When monoclinic zinc chromium oxide (Zn2CrO4) in C2/c, monoclinic is calculated with PBEsol, the formation energy per atom is -1.47 eV atom⁻¹.